Calculated properties

Crystal	Symmetry	Functional	Result
AlN₂Cl₃	No. 186	r2SCAN+D4	unit cell volume (12 atoms) 303.1 Å³
K₂PdC₂	No. 164	r2SCAN+rVV10	unit-cell volume (Z = 1) 116.6 Å³; volume per atom 23.33 Å³
In2Sc3BN6	Pm	MACE-MPA-0+D3(BJ) (machine-learned potential)	unit-cell volume (12 atoms) 139.0 Å³
CaPdSn₄	No. 63	PET-OMAD-S (machine-learned potential)	cell volume 580.8 Å³; number of formula units Z 4; volume per atom 24.20 Å³
face-centered cubic Mo	-	optB88-vdW	conventional cell volume 64.15 Å³; number of atoms in the cell 4
LaTeO₄Cl	No. 12	r2SCAN	cell volume V (28 atoms) 559.2 Å³; volume per atom 19.97 Å³
RbAg₃Br₄	No. 31	r2SCAN	cell volume (16 atoms) 535.5 Å³; volume per atom 33.47 Å³
Be₂AlPSe₂	No. 36	HSE06	unit cell volume 437.5 Å³; number of formula units Z 4; volume per atom 18.23 Å³